DFT results

Sr2HgSbAs (space group Cmc21) / r²SCAN + SOC / spin-orbit-induced spin splitting in the valence band 13 meV / VB spin-splitting coefficient α 0.89 eV Å / energy separation of the spin-split conduction bands 27 meV / CB spin-splitting coefficient α 1.0 eV Å
rhombohedral BaBiO3 (space group R-3) / r²SCAN + SOC / spin-orbit-induced spin splitting in the valence band 0.00 meV / VB spin-splitting coefficient α 0.00 eV Å / energy separation of the spin-split conduction bands 0.00 meV / CB spin-splitting coefficient α 0.00 eV Å
K2U3O8(TeO3)2 (space group P-1) / r²SCAN + SOC / spin-orbit-induced spin splitting in the valence band 0.00 meV / VB spin-splitting coefficient α 0.00 eV Å / energy separation of the spin-split conduction bands 0.00 meV / CB spin-splitting coefficient α 0.00 eV Å
Rb4MoF10 (space group Cm) / r²SCAN + SOC / spin-orbit-induced spin splitting in the valence band 0.00 meV / energy separation of the spin-split conduction bands 0.00 meV